DFT results

CePO4 (space group I-42m) by r²SCAN+U → volume of the unit cell 160.4 Å³, number of atoms in the cell 12
ordered MgTe0.5Se0.5 (space group No. 160) by HSE06+D3 → volume of the unit cell (hexagonal axes, 12 atoms) 341.3 Å³
RbH (space group No. 160) by DFT (r2SCAN) → volume of the unit cell (hexagonal axes, Z = 6) 321.5 Å³
HfPtCu (space group No. 62) by DFT (r2SCAN) → volume of the unit cell 193.6 Å³, number of atoms in the cell 12
Mg3SnSe2Te2 (space group No. 123) by DFT (r2SCAN) → volume of the unit cell 203.2 Å³, number of atoms in the cell 8
PbHg6Te7 (space group No. 160) by MACE-MPA-0 (machine-learned potential) → volume of the unit cell (hexagonal axes, Z = 3) 1623 Å³, volume per atom 38.64 Å³
CeScSi-type TbTiGe by DFT (r2SCAN) → volume of the unit cell 254.8 Å³, number of formula units Z 4, volume per atom 21.23 Å³
Co2TiSi (space group Fm-3m) by DFT (r2SCAN) → volume of the unit cell 186.2 Å³, number of formula units Z 4, volume per atom 11.64 Å³